Simulation summary

trigonal PoSe2 (P-3m1) (start: r²SCAN, carriers: holes) was studied in G0W0@r2SCAN, where its G₀W₀ quasiparticle hole mass in the direction of smallest mass equals 0.23 mₑ, its one-shot GW effective mass of holes in the heaviest direction equals 0.30 mₑ, its assured m*_DOS,h (G₀W₀) equals 0.60 mₑ, its G₀W₀ valence-band complexity factor equals 11.1 and its assured hole complexity factor (G0W0) equals 2.5.